Computed values

Sr3CaN2I2 (Cm, no. 8)
functional: HSE06
magnetic moment: 0.00 μB/atom

CsCdBr3 (P63/mmc), holes
functional: r2SCAN + SOC
maximum power factor divided by relaxation time at 300 K: 14 ×10¹⁰ W/(m K² s)
maximum power factor divided by relaxation time at 600 K: 25 ×10¹⁰ W/(m K² s)
maximum power factor divided by relaxation time at 900 K: 30 ×10¹⁰ W/(m K² s)